Calculated properties

DFT (PBEsol) run on ZrTaNbN (P4/nmm) finished: conventional cell volume = 120.1 Å³, number of atoms in the cell = 8
DFT (r2SCAN) run on AgMnPaS4 (Imma) finished: conventional cell volume = 636.4 Å³, number of formula units Z = 4
DFT (r2SCAN) run on MgBeSi2N4 (P21) finished: conventional cell volume (Z = 2) = 151.4 Å³
DFT (PBE) run on L1₀-ordered AuAg finished: conventional cell volume (Z = 1) = 35.62 Å³
hybrid DFT (HSE06) run on triclinic Sn4RuP4 (P1, #1) finished: conventional cell volume = 196.2 Å³, number of formula units Z = 1, volume per atom = 21.80 Å³
DFT (PBE) run on cubic SrCaSnZrO6 (F-43m, #216) finished: conventional cell volume = 558.4 Å³, number of formula units Z = 4
hybrid DFT (HSE06) run on tetragonal LaPd2SbAs (P4/nmm, #129) finished: conventional cell volume = 211.0 Å³, number of atoms in the cell = 10, volume per atom = 21.10 Å³
DFT (r2SCAN) run on tetragonal RaAc2S4 (I-42d, #122) finished: conventional cell volume (28 atoms) = 791.6 Å³, volume per atom = 28.27 Å³
DFT (r2SCAN) run on MnNpSe3 (Cmcm) finished: conventional cell volume = 459.6 Å³, number of formula units Z = 4
DFT (PBEsol) run on BaCaSn2O6 (P4/mmm) finished: conventional cell volume = 135.1 Å³, number of formula units Z = 1
DFT (r2SCAN) run on cubic Rh2FeIn (Fm-3m, #225) finished: conventional cell volume = 239.0 Å³, number of atoms in the cell = 16, volume per atom = 14.94 Å³
DFT (r2SCAN) run on beta-Cr2N (P-31m) finished: conventional cell volume = 85.22 Å³, number of atoms in the cell = 9
hybrid DFT (HSE06) run on monoclinic Ga2Al2N3As (Cm, #8) finished: conventional cell volume = 215.5 Å³, number of atoms in the cell = 16, volume per atom = 13.47 Å³
DFT (r2SCAN) run on CoNiSi4 (P4/mmm) finished: conventional cell volume (6 atoms) = 75.84 Å³
r2SCAN+U run on rhombohedral TlPbY15Ni15O56 (R-3m, #166) finished: conventional cell volume (hexagonal axes, Z = 3) = 2880 Å³, volume per atom = 10.91 Å³
hybrid DFT (HSE06) run on cubic Ni2InSn3 (Pn-3m, #224) finished: conventional cell volume = 236.3 Å³, number of atoms in the cell = 12
hybrid DFT (HSE06) run on monoclinic Mg6Se5S (C2/m, #12) finished: conventional cell volume (24 atoms) = 477.8 Å³
DFT (PBE) run on FeNi2LiAl2 (Pm) finished: conventional cell volume = 144.5 Å³, number of atoms in the cell = 12
DFT (PBEsol) run on cubic LuVF6 (Fm-3m, #225) finished: conventional cell volume = 535.2 Å³, number of atoms in the cell = 32, volume per atom = 16.73 Å³
r2SCAN+D3 run on pyrite-type osmium ditelluride finished: conventional cell volume (Z = 4) = 263.5 Å³, volume per atom = 21.96 Å³
DFT-LDA run on cubic Li6NO5I (F-43m, #216) finished: conventional cell volume (Z = 4) = 542.8 Å³, volume per atom = 10.44 Å³
optB88-vdW run on zinc-blende SiGe (F-43m) finished: conventional cell volume = 176.9 Å³, number of formula units Z = 4
PET-OMat-S (machine-learned potential) run on orthorhombic VMnB2 (Amm2, #38) finished: conventional cell volume (8 atoms) = 69.56 Å³
DFT (PBEsol) run on GaAl2NAs2 (Cm) (remark: doubtful: it relaxed to a cell whose proportions differ from the given one's by over 8%) finished: conventional cell volume (12 atoms) = 224.3 Å³
DFT (PBE) run on tetragonal SrEu2Ti2O7 (I4/mmm, #139) finished: conventional cell volume (24 atoms) = 311.3 Å³, volume per atom = 12.97 Å³
r2SCAN+D3(BJ) run on SrThF6 (Fm-3m) finished: conventional cell volume (Z = 4) = 802.8 Å³, volume per atom = 25.09 Å³
DFT (r2SCAN) run on monoclinic RbBi2(SeO3)F5 (P21/c, #14) finished: conventional cell volume (48 atoms) = 752.6 Å³
BEEF-vdW run on orthorhombic InAl3P4 (Amm2, #38) finished: conventional cell volume = 354.5 Å³, number of formula units Z = 2, volume per atom = 22.16 Å³
MACE-MPA-0 (machine-learned potential) run on orthorhombic W2GeSi3 (Amm2, #38) finished: conventional cell volume = 167.0 Å³, number of formula units Z = 2
r2SCAN+rVV10 run on cubic Rb2PaTaSe6 (Fm-3m, #225) finished: conventional cell volume (40 atoms) = 1179 Å³, volume per atom = 29.48 Å³
MACE-MPA-0 (machine-learned potential) run on monoclinic NiPS (P21/c, #14) finished: conventional cell volume (12 atoms) = 176.9 Å³
optB88-vdW run on GeS (F-43m) finished: conventional cell volume (8 atoms) = 230.3 Å³